Calculated properties

- magnesium gallate [Pnma]: r2SCAN volume of the unit cell (Z = 4) 265.6 Å³
- SrCaBi<sub>2</sub>B<sub>2</sub>S<sub>8</sub> [Cm]: PET-OMAD-S (machine-learned potential) (remark: doubtful: it relaxed to a cell whose proportions differ from the given one's by over 8%) volume of the unit cell 623.6 Å³, number of formula units Z 2
- ScCuIn<sub>2</sub> [I4/mmm]: r2SCAN volume of the unit cell 310.4 Å³, number of formula units Z 4
- Al<sub>5</sub>AsP<sub>4</sub> [Cmc2<sub>1</sub>]: HSEsol volume of the unit cell (40 atoms) 828.0 Å³, volume per atom 20.70 Å³
- Cu<sub>2</sub>FeI<sub>4</sub> [I-42m]: PBEsol volume of the unit cell 412.3 Å³, number of atoms in the cell 14
- gadolinium oxysulfide [I4/mmm]: PBEsol volume of the unit cell 168.7 Å³, number of atoms in the cell 10
- RaGeO3 [P63/mmc]: r2SCAN volume of the unit cell (10 atoms) 148.7 Å³
- nickel digermanide [I4/mcm]: MACE-MPA-0 (machine-learned potential) volume of the unit cell (Z = 4) 179.9 Å³, volume per atom 14.99 Å³
- NbMo<sub>3</sub>N<sub>4</sub> [P2/m]: r2SCAN volume of the unit cell 81.60 Å³, number of atoms in the cell 8
- zirconium titanate [Pmma]: PBE volume of the unit cell 157.3 Å³, number of atoms in the cell 12
- Pb4SSeTe2 [Pm]: rev-vdW-DF2 volume of the unit cell 253.3 Å³, number of formula units Z 1
- Nb<sub>4</sub>GaC<sub>3</sub> [P6<sub>3</sub>/mmc]: r2SCAN volume of the unit cell 206.1 Å³, number of atoms in the cell 16, volume per atom 12.88 Å³
- V<sub>6</sub>WO<sub>12</sub> [R-3]: HSE06 volume of the unit cell (hexagonal axes) 577.4 Å³, number of atoms in the cell 57
- Al<sub>2</sub>PSb [P3m1]: SCAN0 volume of the unit cell 97.24 Å³, number of formula units Z 1
- K4Au4SnSi [C2]: PET-MAD-S 1.6 (machine-learned potential) volume of the unit cell 557.4 Å³, number of formula units Z 2
- orthorhombic WSnO<sub>4</sub>: PBEsol volume of the unit cell 326.4 Å³, number of atoms in the cell 24
- CuAg<sub>2</sub>InTiSe<sub>4</sub> [P-42m]: MACE-MPA-0 (machine-learned potential) volume of the unit cell 252.0 Å³, number of formula units Z 1, volume per atom 28.00 Å³
- Ti<sub>2</sub>NbN<sub>3</sub> [I4/mmm]: PBEsol volume of the unit cell 116.8 Å³, number of formula units Z 2
- Na2Cu2NpTe4 [P-1]: r²SCAN+rVV10 volume of the unit cell (Z = 1) 243.6 Å³
- BaMg<sub>2</sub> [I4<sub>1</sub>/amd]: PBE volume of the unit cell 465.7 Å³, number of atoms in the cell 12
- graphite (C) [P63/mmc]: LAK volume of the unit cell 36.84 Å³, number of atoms in the cell 4
- Ag<sub>5</sub>Zn<sub>8</sub> [I-43m]: CHGNet 0.3.0 (machine-learned potential) volume of the unit cell (52 atoms) 841.0 Å³
- TaNbO5 [Pmm2]: SevenNet-0+D3(BJ) (machine-learned potential) (remark: doubtful) volume of the unit cell (14 atoms) 178.2 Å³, volume per atom 12.73 Å³
- zinc-blende ZnS [F-43m]: PBE volume of the unit cell 161.8 Å³, number of atoms in the cell 8, volume per atom 20.22 Å³